First-principles data

| formula | space group | functional | remark | total magnetic moment [μB per formula unit] |
|---|---|---|---|---|
| Magnéli phase V5O9 | No. 2 | r2SCANh | - | 7.0 |
| Ru2Ni2GeSi | No. 99 | PBEsol | another spin order may be lower | 1.40 |
| Zn3CoF8 | No. 12 | LDA | another spin order may be lower | 3.0 |
| double perovskite Sr2MgMoO6 | No. 87 | HSE06 | - | 0.00 |
| Co3Ru2PtSi3 | Amm2 | WC | another spin order may be lower | 4.09 |
| ReCoB | Pnma | r2SCAN | - | 0.00 |
| NaV3O7 | No. 5 | r2SCAN+U | - | 2.00 |
| V4AlSn | Cmmm | r2SCAN | - | 0.00 |
| Ga2ZrBr6 | No. 147 | r2SCAN+rVV10 | - | 0.00 |
| Re2BC | No. 187 | r2SCAN | - | 0.00 |
| Pt5Te4 | No. 14 | r2SCAN | - | 0.00 |
| NaSrAs | No. 189 | r2SCAN | - | 0.00 |
| Rh3MnAs4 | No. 6 | HSE06 | other calculations of this phase find no net moment | 3.81 |
| MgNiIr5CdB2 | No. 10 | r2SCAN | - | 0.00 |
| CuAu2GeP2 | No. 7 | r2SCAN+rVV10 | - | 0.00 |
| Ti3Te2 | No. 139 | r2SCAN+rVV10 | - | 0.00 |
| NaBaAsO4 | No. 156 | HSE06 | - | 0.00 |
| Li3CrFe4O8 | No. 12 | PBE+U | - | 0.99 |
| SrCu2As2 | No. 139 | PBE | - | 0.00 |
| Na5LiO3 | No. 38 | PBE | - | 0.00 |
| Ni2C | No. 166 | r2SCAN | the magnetic order is undecided | 1.52 |
| Pt7Co | No. 225 | PBEsol+SOC | doubtful | 3.32 |
| MnNi5Zn6 | No. 71 | PBEsol | - | 3.31 |
| TeS7 | No. 4 | r2SCAN+rVV10 | - | 0.00 |
| T′-La4Ni3O8 | - | LDA | - | 0.01 |
| Hf2VS3Se3 | P3m1 | rVV10 | another spin order may be lower | 1.09 |
| Er3Pd4Sn4 | No. 71 | PBE | 4f moments left out | 0.00 |
| Co2Ni8Zn | C2/m | r2SCAN | - | 8.77 |
| ZnInAlSnN4 | Pc | r2SCAN | - | 0.00 |
| Ca3VCAs2 | No. 187 | LDA | another spin order may be lower | 2.05 |
| GaVO4 | P3121 | r2SCAN+U | - | 0.00 |
| Tl2PbSb2O5 | No. 44 | vdW-DF-cx | - | 0.00 |